Calculated properties

amorphous In0.68Sn0.26W0.06O1.72 was studied in r²SCAN+rVV10 (remark: a learned potential made the glass), where its mean Born effective charge (BEC) on indium atoms equals 3.35 e, its mean Born effective charge (BEC) on oxygen atoms equals -2.13 e, its mean Born effective charge (BEC) on tin atoms equals 4.07 e and its mean Born effective charge (BEC) on tungsten atoms equals 5.75 e.
Within r²SCAN+rVV10, amorphous Hf0.59La0.41O1.795 (remark: a learned potential made the glass) is found to have a mean Born effective charge (BEC) on hafnium atoms of 4.83 e, a mean Born effective charge (BEC) on lanthanum atoms of 4.21 e and a mean Born effective charge (BEC) on oxygen atoms of -2.55 e.